Calculated properties

tantalum triselenide (Pmmn) / r²SCAN+rVV10 / unit cell volume: 182.0 Å³ / number of formula units Z: 2
Al2PtMgO6 (P-1) / r2SCAN meta-GGA / volume of the conventional unit cell (Z = 2): 191.0 Å³ / volume per atom: 9.550 Å³